Calculated properties

1. Bi₂O₂Se₃Sr₂ in C2/m, monoclinic, (0 1 0) surface plane, thickness t = 8.1 Å: GGA-PBEsol E_surf 0.6 J m-2
2. InSn in P6̄m2, hexagonal, (112̄0) surface plane, thickness t = 19.4 Å: HSE12 (remark: doubtful: it includes the strain energy of another functional's geometry) E_surf 0.4 J m-2
3. CuGa₅Se₈ in P4̄2m, tetragonal, (0 0 1) surface plane: r²SCAN (remark: may be polar) E_surf 0.4 J m-2
4. CuOSc₃ in Cmcm, orthorhombic, (1 3 0) surface plane, outermost layer Cu, subsurface Sc: r²SCAN E_surf 1.3 J m-2